Task: estimate the r²SCAN result for Ba2 Ge4 Mg1 Pt3 in P-4m2.
Answer: ε″ (interband, 0.5 eV) 59, ε″ (interband, 0.75 eV) 38, ε″ (interband, 1 eV) 24, ε″ (interband, 1.25 eV) 19, ε″ (interband, 1.5 eV) 17 and ε″ (interband, 2 eV) 12

Task: estimate the r²SCAN result for Al1 Au1 Pt1 Ti1 in F-43m.
Answer: titanium 3d occupation number per atom 2.9, E_F-referenced center of mass of the occupied Ti 3d partial DOS -2.45 eV, platinum 5d occupation number per atom 9.0, E_F-referenced center of mass of the occupied Pt 5d partial DOS -3.90 eV, gold 5d occupation number per atom 9.6 and E_F-referenced center of mass of the occupied Au 5d partial DOS -5.65 eV

Task: estimate the r2SCAN + spin-orbit coupling result for electron transport in Ba6 Se1 Te5 in C2/m.
Answer: Seebeck coefficient S at T = 600 K and doping concentration 1e+18 cm⁻³ -579 uV/K, Seebeck coefficient S at T = 600 K and doping concentration 1e+19 cm⁻³ -382 uV/K, Seebeck coefficient S at T = 600 K and doping concentration 1e+20 cm⁻³ -192 uV/K and Seebeck coefficient S at T = 600 K and doping concentration 1e+21 cm⁻³ -55 uV/K

Q: What does r2SCAN+rVV10 give for C₂H₂KN₉ in P2₁/c?
A: The formation enthalpy is 0.00 eV per atom.

Q: What does r2SCAN + spin-orbit coupling give for Ge2 Li7 in Cmmm (remark: The undoped crystal's own electrons and holes change the coefficient by 10 μV/K or more up to 10²¹ per cm³ at 300 K, up to 10²¹ at 600 K and up to 10²¹ at 900 K, and the second set's often at heavier doping and lower temperature too. Those values, of which some even have their sign reversed, hang on the overlap, and on giving electrons and holes the same relaxation time. r2SCAN can close a real gap. HSE06 gives these bands no gap)?
A: The relaxation-time-normalized electrical conductivity of the undoped crystal parallel to the c axis at 300 K is 260 ×10¹⁸ per Ω m s, the relaxation-time-normalized electrical conductivity of the undoped crystal parallel to the c axis at 600 K is 260 ×10¹⁸ per Ω m s and the relaxation-time-normalized electrical conductivity of the undoped crystal parallel to the c axis at 900 K is 260 ×10¹⁸ per Ω m s.

Q: What does r²SCAN give for Ge2 Ni1 Ti1 in P4/nmm?
A: The net spin moment is 0.14 μB per atom.

Q: What does HSE06 + spin-orbit coupling give for electron transport in Ag2 B1 F1 O2 in Cmcm?
A: The peak thermoelectric power factor per relaxation time at 300 K is 3.9 ×10¹⁰ W/(m K² s), the peak thermoelectric power factor per relaxation time at 600 K is 11 ×10¹⁰ W/(m K² s) and the peak thermoelectric power factor per relaxation time at 900 K is 20 ×10¹⁰ W/(m K² s).

Task: estimate the HSE06 + spin-orbit coupling result for holes in Sr2ScInS5 in Cmc21.
Answer: Seebeck coefficient S at T = 300 K and doping concentration 1e+18 cm⁻³ 496 uV/K, Seebeck coefficient S at T = 300 K and doping concentration 1e+19 cm⁻³ 302 uV/K, Seebeck coefficient S at T = 300 K and doping concentration 1e+20 cm⁻³ 139 uV/K and Seebeck coefficient S at T = 300 K and doping concentration 1e+21 cm⁻³ 52 uV/K

Task: estimate the SCAN result for MgTiF6 in Fm-3m.
Answer: formation enthalpy -3.75 eV per atom

Q: What does r2SCAN + spin-orbit coupling give for Al1 C2 Cr4 Si1 in P-6m2?
A: The magnetocrystalline anisotropy constant is 0.23 MJ/m³ and the MCA energy is 0.031 meV per magnetic atom.

Task: estimate the HSE result for As1 In1 O3 in Pnma.
Answer: calculated band gap 3.33 eV

Q: What does r2SCAN+rVV10 give for a film of α-Al(100) on tetragonal AcOCl(001) (remark: this method failed a lab check: work of separation)?
A: The interfacial work of separation is 0.250 J/m².

Task: estimate the r²SCAN result for Li3 Sb3 Se1 Sn1 Te6 in R3.
Answer: modulus of rigidity 14 GPa and E 35 GPa

Task: estimate the r²SCAN result for Hf2 Ir1 Pt1 in Cmcm.
Answer: atomic volume 18.3 Å3/atom

Task: estimate the r2SCAN+rVV10 result for Ba1 Cl3 In1 in P2₁/m.
Answer: b-axis electron effective mass 1.3 m0, electron effective mass at 3° from [10−1] 1.7 m0 and electron effective mass at 8° from [101] 4.9 m0

Task: estimate the r2SCAN+SOC result for Al1 Sc3 Zn8 in R3m.
Answer: electronic DOS in a window of about ±0.4 eV centered on the Fermi energy 0.598 states/eV per atom

Task: estimate the r2SCAN with HSE06 band edges result for a Sb_Te center in Ba1 O3 Te1 in P2₁/m (in the growth limit that most favours this defect) (remark: further charges may be stable).
Answer: defect formation energy of the 0 charge state for E_F at the valence band edge 1.39 eV and defect formation energy of the -1 charge state for E_F at the valence band edge 3.06 eV

Task: estimate the r²SCAN result for Cr1 Mn2 N1 Zn1 in P4/mmm.
Answer: ⟨q_Bader⟩(Cr) 0.75 e, ⟨q_Bader⟩(Mn) 0.73 e, ⟨q_Bader⟩(Zn) -0.50 e and ⟨q_Bader⟩(N) -1.70 e

Q: What does r2SCAN+U give for Co3 F8 K2 in C2/m?
A: The Co–F nearest-neighbor distance is 2.02 Å and the K–F nearest-neighbor distance is 2.55 Å.

Q: What does r²SCAN give for Ni8 Ti1 Y3 in R3m?
A: The d_NN(Ni–Ni) is 2.42 Å, the Ti–Ni nearest-neighbor distance is 2.77 Å and the Y–Ni nearest-neighbor distance is 2.79 Å.

Q: What does isotropic Eliashberg theory in r2SCAN give for ordered Hf₂.₅Zr₀.₅C₂ in C2/m?
A: The isotropic Eliashberg T_c is 12.8 K.

Task: estimate the r²SCAN result for the (10-11) surface of BaSr3In6Ga2Ge15 in R3.
Answer: γ_surf 0.67 J/m²

Task: estimate the AM05 result for Li substituting for Ni in Ni2In3 in P-3m1 (1 in 12).
Answer: electronic DOS in a window of about ±0.4 eV centered on the Fermi energy 0.347 states/eV per atom

Q: What does r2SCAN+rVV10 with HSE06 band edges give for Fddd Sc2S3(001) on Fd-3m C(110)?
A: The conduction band step from C to Sc₂S₃ is -3.03 eV.